FeWB₄ (Immm, no. 71) | PBEsol+DMFT | electronic heat capacity coefficient γ: 21.492 mJ/(mol K²)
co-substituted CuGa₂ (Zn on 1/7 Cu sites, Al on 3/14 Ga sites) | DFT-r2SCAN | volume change on forming from the elements: -5.31 % | heat of formation: -0.0693 eV/atom | energy above competing phases: 0.035 eV/atom
Lu₄FeMg₃ (P4/mmm, no. 123) | PBEsol+DMFT | electronic heat capacity coefficient γ: 13.456 mJ/(mol K²)
TiCoPtAl (I4̄m2, no. 119) | PBEsol+DMFT | electronic heat capacity coefficient γ: 4.348 mJ/(mol K²)
RaAg₂GeS₄ (I222, no. 23), element: Ge | r2SCAN+rVV10, harmonic | ratio of the lowest phonon gap's upper edge to its lower (1 if there is no gap) by r2SCAN: 1.28 | zero-point energy by r2SCAN: 31.7 meV per atom | vibrational entropy at 298 K by r2SCAN: 305.6 J/(mol K) | mean frequency of Ge's vibrations by r2SCAN: 210 cm⁻¹ | mean force constant of Ge by r2SCAN: 259 N/m | root-mean-square displacement of Ge along one axis at 0 K by r2SCAN: 0.0419 Å
MgHgSe₂ (P3m1, no. 156) | r2SCAN+rVV10 | isochoric heat capacity (50 K): 41.2 J/(mol K) | isochoric heat capacity (100 K): 68.4 J/(mol K) | isochoric heat capacity (200 K): 88.8 J/(mol K) | isochoric heat capacity (298 K): 94.4 J/(mol K) | isochoric heat capacity (600 K): 98.4 J/(mol K) | isochoric heat capacity (1000 K): 99.2 J/(mol K)
a-B₂₇.₇Si₈.₇Na₃.₂O₆₀.₅ | r2SCAN+rVV10 (remark: a learned potential made the glass) | vibrational entropy at 300 K: 1.68 k_B per atom | zero-point energy: 121 meV/atom
LaAg₄In₈ (I4/mmm, no. 139) | DFT-r2SCAN | energy above hull: 36 meV/atom | cohesive energy: 2.86 eV/atom | states at Fermi level: 0.36 per eV per atom | unenhanced Sommerfeld coefficient: 10.9 mJ/(mol K²) | density: 8.36 g/cm³
co-substituted Ni₅Sb₂ (Zn on 10/20 Ni sites, Bi on 2/8 Sb sites) | DFT-r2SCAN (remark: it fails the test of stability) | volume change on forming from the elements: -10.28 % | heat of formation: -0.0560 eV/atom | energy above competing phases: 0.1534 eV/atom
La6Ag5In (Cmmm) | DFT-r2SCAN | energy above hull: 13 meV/atom | cohesive energy: 3.68 eV/atom | states at Fermi level: 0.79 per eV per atom | unenhanced Sommerfeld coefficient: 22.3 mJ/(mol K²) | density: 7.27 g/cm³
Ba2ZnSi2 (C2/m) | DFT-r2SCAN | energy above hull: 71 meV/atom | cohesive energy: 3.40 eV/atom | states at Fermi level: 0.53 per eV per atom | unenhanced Sommerfeld coefficient: 6.20 mJ/(mol K²) | density: 4.62 g/cm³
Zn2Ga5Sn (Immm) | DFT-r2SCAN | energy above hull: 126 meV/atom | cohesive energy: 2.42 eV/atom | states at Fermi level: 0.35 per eV per atom | unenhanced Sommerfeld coefficient: 6.56 mJ/(mol K²) | density: 6.71 g/cm³ | formation energy with spin-orbit coupling: 0.127 eV/atom
Ta₂NbAsP₂ (Amm2, no. 38), (0 1 0) face, film 5.0 angstroms in thickness | PBEsol+DMFT | electronic heat capacity coefficient γ: 8.100 mJ/(mol K²)
Sr₄CoAu (P4/mmm, no. 123) | PBEsol+DMFT | electronic heat capacity coefficient γ: 9.708 mJ/(mol K²)
Ca₂CuO₃ (Immm, no. 71) | DFT-PBEsol | lowest optical phonon at the zone centre (negative if imaginary): 163.1 cm⁻¹ | mean linear thermal expansion coefficient at 300 K: 12.89 10⁻⁶/K | mean Grüneisen parameter at 300 K: 1.605 | heat capacity at constant pressure at 300 K: 128.04 J/(mol K) | entropy at 298.15 K: 128.94 J/(mol K)
NbB (Pnma, no. 62) | PET-OMAD-S (machine-learned potential) | lowest optical phonon at the zone centre (negative if imaginary): 189.1 cm⁻¹ | mean linear thermal expansion coefficient at 300 K: 6.188 10⁻⁶/K | mean Grüneisen parameter at 300 K: 1.528 | heat capacity at constant pressure at 300 K: 37.82 J/(mol K) | entropy at 298.15 K: 33.92 J/(mol K); vs measured: NbB (Cmcm): linear thermal expansion coefficient 12.9 10⁻⁶/K (300 to 1300 K), standard entropy 8.91 cal/(mol K) (298 K)
MnMoO₄ (Cmcm, no. 63) | harmonic phonons (r2SCAN+U, with PBEsol+U's Born charges) | ratio of the lowest phonon gap's upper edge to its lower (1 if there is no gap) by r2SCAN+U: 1.75 | zero-point energy by r2SCAN+U: 68.3 meV per atom | vibrational entropy at 298 K by r2SCAN+U: 129.0 J/(mol K) | harmonic heat capacity at 298 K by r2SCAN+U: 113.4 J/(mol K); vs measured: MnMoO4 (C2/m): heat capacity 124.1 J/(mol K) (298 K); MnMoO4 (monoclinic, C2/m): standard entropy 136 J/(mol K) (298 K)
Y6MoSb2 (P-62m), (10-10) surface, 14.0 Å film | PBEsol+DMFT | electronic heat capacity coefficient γ: 16.830 mJ/(mol K²)
ScMg2Pd5 (I4/mmm) | DFT-r2SCAN | energy above hull: 33 meV/atom | cohesive energy: 4.25 eV/atom | states at Fermi level: 0.32 per eV per atom | unenhanced Sommerfeld coefficient: 5.92 mJ/(mol K²) | density: 8.29 g/cm³
Ba7Fe5Ge2O20 (R-3m) | r2SCAN+U | energy above hull: 12 meV/atom | states at Fermi level: 0.06 per eV per atom | unenhanced Sommerfeld coefficient: 5.1 mJ/(mol K²) | density: 5.97 g/cm³
Ni₅Si (Cmmm, no. 65) | PBEsol+DMFT | electronic heat capacity coefficient γ: 26.550 mJ/(mol K²)
LaTiGe₃ (P6₃/mmc, no. 194) | DFT-r2SCAN | isochoric heat capacity (50 K): 35.0 J/(mol K) | isochoric heat capacity (100 K): 79.5 J/(mol K) | isochoric heat capacity (200 K): 109.5 J/(mol K) | isochoric heat capacity (298 K): 117.5 J/(mol K) | isochoric heat capacity (600 K): 123.0 J/(mol K) | isochoric heat capacity (1000 K): 124.0 J/(mol K)
SrCa4Pd (Immm) | DFT-r2SCAN | energy above hull: 61 meV/atom | cohesive energy: 2.60 eV/atom | states at Fermi level: 0.80 per eV per atom | unenhanced Sommerfeld coefficient: 11.28 mJ/(mol K²) | density: 2.53 g/cm³
Y₆Mg₂₃Au (Fm3̄m, no. 225) | DFT-r2SCAN | energy above hull: 9 meV/atom | cohesive energy: 2.39 eV/atom | states at Fermi level: 0.75 per eV per atom | unenhanced Sommerfeld coefficient: 53.4 mJ/(mol K²) | density: 2.91 g/cm³ | formation energy with spin-orbit coupling: -0.141 eV/atom